Computed values

BeTl on a-HfO$_2$
functional: r2SCAN with HSE06 band edges
remark: a learned potential made the glass; doubtful
hole barrier height: 4.43 eV

MgCd$_4$Se$_5$ [I$\bar{4}$]
functional: GW (G₀W₀@r2SCAN)
theoretical E$_{gap}$: 2.25 eV

Y$_2$AgAuO$_4$ [P$\bar{6}$m2], electrons
functional: HSE06 + spin-orbit coupling
thermoelectric power at 300 K and a carrier density of 1e+18 cm⁻³: -486 μV K⁻¹
thermoelectric power at 300 K and a carrier density of 1e+19 cm⁻³: -292 μV K⁻¹
thermoelectric power at 300 K and a carrier density of 1e+20 cm⁻³: -127 μV K⁻¹
thermoelectric power at 300 K and a carrier density of 1e+21 cm⁻³: -51 μV K⁻¹

AlTiNbO$_6$ [P4$_2$nm]
functional: HSE06
theoretical minimum vertical gap between the valence and conduction bands: 3.58 eV
theoretical band gap including spin-orbit coupling: 3.58 eV
mass density: 4.75 g/cm3
formation energy with respect to competing phases: 55 meV atom⁻¹

SrSn(SO$_4$)$_2$ [P$\bar{3}$]
functional: r2SCAN
E$_{hull}$: 105 meV atom⁻¹
atomization energy per atom: 4.67 eV per atom
mass density: 3.55 g/cm3
SOC-corrected formation energy: -1.858 eV per atom

Y$_3$Ir$_2$Zn [P4/mmm]
functional: r2SCAN
Y 4d projected DOS at the Fermi level (states/eV per Y atom): 0.42
Ir 5d projected DOS at the Fermi level (states/eV per Ir atom): 0.57
Zn 3d projected DOS at the Fermi level (states/eV per Zn atom): 0.010

MgZrN$_2$ [R$\bar{3}$m]
functional: r2SCAN
ε$_∞$: 7.69
ionic permittivity: 41.6
refractive index n: 2.77
optical birefringence: 0.416
reflectance in the transparent region below the gap: 0.221
electronic polarisability: 7.56 Å³ per formula unit

scheelite-type PrAsO$_4$, electrons
functional: HSE06
maximum power factor divided by relaxation time at 300 K: 25 ×10¹⁰ W/(m K² s)
maximum power factor divided by relaxation time at 600 K: 56 ×10¹⁰ W/(m K² s)
maximum power factor divided by relaxation time at 900 K: 76 ×10¹⁰ W/(m K² s)